First-principles data

1. TaRuSb in F-43m: DFT (r2SCAN) unit cell volume (Z = 4) 232.9 Å³
2. K2TiNbO6 in Fm-3m: MACE-MPA-0 (machine-learned potential) unit cell volume 516.8 Å³, number of formula units Z 4, volume per atom 12.92 Å³
3. SmSbO4 in P2/c: DFT (r2SCAN) volume of the unit cell 157.0 Å³, number of formula units Z 2
4. Ca2PdPt2 in Immm: DFT (r2SCAN) volume of the conventional unit cell 208.7 Å³, number of atoms in the cell 10
5. YBi$_{2}$SbO$_{8}$ in #65: DFT (r2SCAN) unit-cell volume 342.2 Å³, number of formula units Z 2, volume per atom 14.26 Å³
6. Mg$_{2}$CrFeAl$_{2}$O$_{8}$ in #44: hybrid DFT (HSE06) (remark: not the ground state) cell volume (28 atoms) 276.4 Å³, volume per atom 9.873 Å³
7. NaTa$_{4}$Bi in #129: DFT (r2SCAN) unit-cell volume (12 atoms) 262.0 Å³
8. Heusler Ni$_{2}$TaAl: vdW-DF3-opt2 cell volume V (Z = 4) 210.4 Å³, volume per atom 13.15 Å³
9. Si$_{3}$GeN$_{4}$O$_{2}$ in #1: DFT-PBEsol cell volume 117.7 Å³, number of formula units Z 1, volume per atom 11.77 Å³
10. MnScO3 in P63cm: r2SCAN+U cell volume V (30 atoms) 330.0 Å³
11. Pr$_{7}$Ni$_{2}$Si$_{5}$ in #62: DFT (r2SCAN) unit cell volume 1378 Å³, number of formula units Z 4, volume per atom 24.60 Å³
12. LiV$_{6}$O$_{15}$F in #38: PBE+U volume of the conventional unit cell (46 atoms) 570.4 Å³
13. cubic Pb$_{2}$MgTeO$_{6}$: hybrid DFT (HSE06) unit cell volume (40 atoms) 507.2 Å³
14. In$_{2}$GaAl$_{2}$P$_{5}$ in #119: PET-MAD-S 1.6 (machine-learned potential) volume of the unit cell 448.5 Å³, number of formula units Z 2
15. Sr$_{4}$Cl$_{7}$F in #215: vdW-DF-C09 unit-cell volume 316.9 Å³, number of atoms in the cell 12
16. MoSnTe$_{4}$ in #187: optB88-vdW unit-cell volume (6 atoms) 182.7 Å³
17. Ag$_{2}$CdSnTe$_{3}$Se in #8: PET-MAD-S 1.6 (machine-learned potential) volume of the unit cell 518.6 Å³, number of formula units Z 2, volume per atom 32.41 Å³
18. YCoSi$_{3}$ in #65: DFT (r2SCAN) conventional cell volume (Z = 4) 325.0 Å³
19. CoCu4Al2 in R-3m: hybrid DFT (HSE06) (remark: doubtful) cell volume (hexagonal axes) 268.5 Å³, number of formula units Z 3, volume per atom 12.79 Å³
20. LiCaAlF$_{6}$ (LiCAF): PET-MAD-S 1.6 (machine-learned potential) unit cell volume (Z = 2) 208.6 Å³
21. CaBNO$_{5}$ in #152: DFT-PBEsol cell volume 234.1 Å³, number of formula units Z 3
22. CuRh$_{2}$Zn in #119: SevenNet-0 (machine-learned potential) cell volume (8 atoms) 108.8 Å³, volume per atom 13.60 Å³
23. AcBr$_{3}$ in #176: r2SCAN+rVV10 volume of the unit cell 266.6 Å³, number of atoms in the cell 8
24. MnC4H4O4·4H2O in P-1: r2SCAN+U+rVV10 unit cell volume 204.2 Å³, number of atoms in the cell 25, volume per atom 8.170 Å³